r²SCAN predicts that AlGaCu2O4 in P-3m1 has a CV at 50 K of 23.2 J/(mol K), a CV at 100 K of 56.8 J/(mol K), a CV at 200 K of 112.8 J/(mol K), a CV at 298 K of 147.2 J/(mol K), a CV at 600 K of 183.2 J/(mol K) and a CV at 1000 K of 193.6 J/(mol K).